DFT results

compound  space group  system  theory  remark  result
trigonal ordered Cd₀.₅Zn₀.₅Se  P3m1  CB electrons  r²SCAN with spin–orbit coupling  -  S (300 K, doping 1e+18 cm⁻³) -221 uV/K; S (300 K, doping 1e+19 cm⁻³) -76 uV/K
rhombohedral InScSe₂  R-3m  hole carriers  HSE06 with spin–orbit coupling  -  S (300 K, doping 1e+18 cm⁻³) 312 uV/K; S (300 K, doping 1e+19 cm⁻³) 135 uV/K; S (300 K, doping 1e+20 cm⁻³) 36 uV/K
BiI3  P-31m  holes  r²SCAN with spin–orbit coupling  The undoped crystal's own electrons and holes change the coefficient by 10 μV/K or more up to 10¹⁸ per cm³ at 900 K, and the second set's often at heavier doping and lower temperature too. Those values hang on the gap, and on giving electrons and holes the same relaxation time. r2SCAN usually makes a gap too narrow. HSE06 gives these bands a gap of 1.53 eV  S (300 K, doping 1e+18 cm⁻³) 620 uV/K; S (300 K, doping 1e+19 cm⁻³) 424 uV/K; S (300 K, doping 1e+20 cm⁻³) 244 uV/K; S (300 K, doping 1e+21 cm⁻³) 98 uV/K
cubic CMg₂  Fm-3m  hole carriers  HSE06 with spin–orbit coupling  -  S (300 K, doping 1e+18 cm⁻³) 684 uV/K; S (300 K, doping 1e+19 cm⁻³) 486 uV/K; S (300 K, doping 1e+20 cm⁻³) 289 uV/K; S (300 K, doping 1e+21 cm⁻³) 108 uV/K
monoclinic AgO₈P₃  C2/m  CB electrons  HSE06 with spin–orbit coupling  -  S (300 K, doping 1e+18 cm⁻³) -418 uV/K; S (300 K, doping 1e+19 cm⁻³) -226 uV/K; S (300 K, doping 1e+20 cm⁻³) -75 uV/K
orthorhombic Ag₂AlF₅  Immm  CB electrons  r²SCAN with spin–orbit coupling  -  S (300 K, doping 1e+18 cm⁻³) -424 uV/K; S (300 K, doping 1e+19 cm⁻³) -231 uV/K; S (300 K, doping 1e+20 cm⁻³) -79 uV/K
rhombohedral AgBiO₃  R-3  CB electrons  r²SCAN with spin–orbit coupling  The undoped crystal's own electrons and holes change the coefficient by 10 μV/K or more up to 10²⁰ per cm³ at 300 K, up to 10²⁰ at 600 K and up to 10²⁰ at 900 K, and the second set's often at heavier doping and lower temperature too. Those values hang on the overlap, and on giving electrons and holes the same relaxation time. r2SCAN can close a real gap. HSE06 gives these bands no gap  S (300 K, doping 1e+18 cm⁻³) -20 uV/K; S (300 K, doping 1e+19 cm⁻³) -21 uV/K; S (300 K, doping 1e+20 cm⁻³) -30 uV/K; S (300 K, doping 1e+21 cm⁻³) -13 uV/K
cubic La₂O₄Sr  Fd-3m  hole carriers  r²SCAN with spin–orbit coupling  The holes are so heavy that they may hop rather than move in bands, which the calculation assumes  S (300 K, doping 1e+18 cm⁻³) 790 uV/K; S (300 K, doping 1e+19 cm⁻³) 592 uV/K; S (300 K, doping 1e+20 cm⁻³) 395 uV/K; S (300 K, doping 1e+21 cm⁻³) 204 uV/K
triclinic Mo₂RuSe₄  P-1  hole carriers  HSE06 with spin–orbit coupling  -  S (300 K, doping 1e+18 cm⁻³) 425 uV/K; S (300 K, doping 1e+19 cm⁻³) 236 uV/K; S (300 K, doping 1e+20 cm⁻³) 91 uV/K; S (300 K, doping 1e+21 cm⁻³) 39 uV/K
orthorhombic Ca₂Sn  Pnma  hole carriers  r²SCAN with spin–orbit coupling  The undoped crystal's own electrons and holes change the coefficient by 10 μV/K or more up to 10¹⁹ per cm³ at 600 K and up to 10²⁰ at 900 K, and the second set's often at heavier doping and lower temperature too. Those values, of which some even have their sign reversed, hang on the gap, and on giving electrons and holes the same relaxation time. r2SCAN usually makes a gap too narrow. HSE06 gives these bands a gap of 0.37 eV  S (300 K, doping 1e+18 cm⁻³) 413 uV/K; S (300 K, doping 1e+19 cm⁻³) 224 uV/K; S (300 K, doping 1e+20 cm⁻³) 76 uV/K; S (300 K, doping 1e+21 cm⁻³) 11 uV/K
BaAu2SnS4  C2221  holes  r²SCAN with spin–orbit coupling  The undoped crystal's own electrons and holes change the coefficient by 10 μV/K or more up to 10¹⁸ per cm³ at 900 K, and the second set's often at heavier doping and lower temperature too. Those values hang on the gap, and on giving electrons and holes the same relaxation time. r2SCAN usually makes a gap too narrow. HSE06 gives these bands a gap of 1.40 eV  S (300 K, doping 1e+18 cm⁻³) 417 uV/K; S (300 K, doping 1e+19 cm⁻³) 225 uV/K; S (300 K, doping 1e+20 cm⁻³) 76 uV/K; S (300 K, doping 1e+21 cm⁻³) 13 uV/K
BaWO4  P21/c  electrons  HSE06 with spin–orbit coupling  The electrons are so heavy that they may hop rather than move in bands, which the calculation assumes  S (300 K, doping 1e+18 cm⁻³) -676 uV/K; S (300 K, doping 1e+19 cm⁻³) -478 uV/K; S (300 K, doping 1e+20 cm⁻³) -280 uV/K; S (300 K, doping 1e+21 cm⁻³) -85 uV/K
Sr4P2Te  Fd-3m  holes  HSE06 with spin–orbit coupling  -  S (300 K, doping 1e+18 cm⁻³) 710 uV/K; S (300 K, doping 1e+19 cm⁻³) 511 uV/K; S (300 K, doping 1e+20 cm⁻³) 313 uV/K; S (300 K, doping 1e+21 cm⁻³) 112 uV/K
cubic AuHfIn  F-43m  CB electrons  r²SCAN with spin–orbit coupling  The undoped crystal's own electrons and holes change the coefficient by 10 μV/K or more up to 10¹⁹ per cm³ at 600 K and up to 10²⁰ at 900 K, and the second set's often at heavier doping and lower temperature too. Those values hang on the gap, and on giving electrons and holes the same relaxation time. HSE06 gives these bands a gap of 0.51 eV  S (300 K, doping 1e+18 cm⁻³) -505 uV/K; S (300 K, doping 1e+19 cm⁻³) -309 uV/K; S (300 K, doping 1e+20 cm⁻³) -132 uV/K; S (300 K, doping 1e+21 cm⁻³) -36 uV/K
rhombohedral Ag₄Bi₃InS₈  R-3m  CB electrons  HSE06 with spin–orbit coupling  -  S (300 K, doping 1e+18 cm⁻³) -40 uV/K; S (300 K, doping 1e+19 cm⁻³) -116 uV/K; S (300 K, doping 1e+20 cm⁻³) -31 uV/K
orthorhombic P₃SiSn  Pnma  CB electrons  r²SCAN with spin–orbit coupling  The undoped crystal's own electrons and holes change the coefficient by 10 μV/K or more up to 10²¹ per cm³ at 300 K, up to 10²¹ at 600 K and up to 10²¹ at 900 K, and the second set's often at heavier doping and lower temperature too. Those values hang on the overlap, and on giving electrons and holes the same relaxation time. r2SCAN can close a real gap. HSE06 gives these bands no gap  S (300 K, doping 1e+18 cm⁻³) -1 uV/K; S (300 K, doping 1e+19 cm⁻³) -1 uV/K; S (300 K, doping 1e+20 cm⁻³) -1 uV/K; S (300 K, doping 1e+21 cm⁻³) -1 uV/K